DFT results

In4P2AsSb (P3m1) was studied in r2SCAN, where its cell volume equals 229.5 Å³ and its number of formula units Z equals 1.

Within r2SCAN, Ag2CaSnSe4 (I-42m) is found to have a cell volume (Z = 2) of 469.2 Å³.

yttrium iridium boride (YIr3B2) (P6/mmm) was studied in PBEsol, where its cell volume equals 79.13 Å³ and its number of formula units Z equals 1.

Within r2SCAN-L, MgB4 (Pnma) is found to have a cell volume of 177.2 Å³ and a number of formula units Z of 4.